We ran r2SCAN on Ho(TeO3)Cl (Pnma) and found that its C11 is 41.8 GPa, its C12 is 13.3 GPa, its C13 is 36.4 GPa, its C22 is 160 GPa, its C23 is 30.4 GPa and its C33 is 117 GPa.
We ran r2SCAN on AgMg2InS4 (I-42m, no. 121) and found that its C11 is 73.6 GPa, its C12 is 53.2 GPa, its C13 is 52.3 GPa, its C33 is 69.8 GPa, its C44 is 26.1 GPa and its C66 is 27.0 GPa.
When ordered Hf0.75Zr0.25Sb0.5P0.5 (P3m1, no. 156) is calculated with r2SCAN, the C11 is 192 GPa, the C12 is 79.1 GPa, the C13 is 96.2 GPa, the C33 is 217 GPa, the C44 is 118 GPa and the C14 is 0.6 GPa.
When LaYBC2 (I4mm, no. 107) is calculated with r2SCAN (remark: elastically unstable), the C11 is 211 GPa, the C12 is 74.1 GPa, the C13 is 21.8 GPa, the C33 is 297 GPa, the C44 is -8.1 GPa and the C66 is 94.4 GPa.
When La5FeRe3O16 (P-1, no. 2) is calculated with r2SCAN+U, the C45 is 3.8 GPa, the C46 is 4.7 GPa and the C56 is 2.6 GPa.
When VNi2Pd6 (C2/m) is calculated with r2SCAN, the C44 is 93.0 GPa, the C55 is 62.1 GPa, the C66 is 98.4 GPa, the C15 is 30.4 GPa, the C25 is -4.3 GPa and the C35 is -33.2 GPa.
We ran r2SCAN+rVV10 on C16H20N2 (P2_1/c, no. 14) and found that its C44 is 7.7 GPa, its C55 is 6.3 GPa, its C66 is 12.8 GPa, its C15 is -0.8 GPa, its C25 is -1.4 GPa and its C35 is 1.4 GPa.
When CuGa5 (I4/mcm, no. 140) is calculated with r2SCAN, the C11 is 117 GPa, the C12 is 38.5 GPa, the C13 is 59.1 GPa, the C33 is 142 GPa, the C44 is 19.6 GPa and the C66 is 25.2 GPa.
We ran r2SCAN+U on MgNiGe2O6 (C2/c, no. 15) and found that its C44 is 57.6 GPa, its C55 is 59.2 GPa, its C66 is 61.3 GPa, its C15 is 30.2 GPa, its C25 is -1.3 GPa and its C35 is -2.1 GPa.
When La2Mg2Co (P4/mmm, no. 123) is calculated with r2SCAN, the C11 is 81.5 GPa, the C12 is 24.4 GPa, the C13 is 23.0 GPa, the C33 is 79.7 GPa, the C44 is 18.9 GPa and the C66 is 15.7 GPa.
We ran r2SCAN+rVV10 on CsDyZnTe3 (Cmcm) and found that its C11 is 56.1 GPa, its C12 is 13.7 GPa, its C13 is 8.9 GPa, its C22 is 28.5 GPa, its C23 is 10.8 GPa and its C33 is 69.9 GPa.
We ran r2SCAN on AgGa(SO4)2 (C2/m) and found that its C11 is 110 GPa, its C12 is 57.4 GPa, its C13 is 28.8 GPa, its C22 is 198 GPa, its C23 is 43.7 GPa and its C33 is 72.8 GPa.